Simulation summary

| crystal | space group | theory | energy relative to the P-3m1 structure [meV/atom] |
|---|---|---|---|
| CsK2Br3 | Immm | rev-vdW-DF2 | 11.15 |